Simulation summary

At the r2SCAN+rVV10 level, Sb$_2$AsTe in R$\bar{3}$m shows a shear modulus of 15.3 GPa, a Young's modulus of 42.6 GPa, a Poisson ratio of 0.39, a density of 6.77 g/cm³, a hydrostatic bulk modulus of 65.5 GPa and a universal anisotropy index of 13.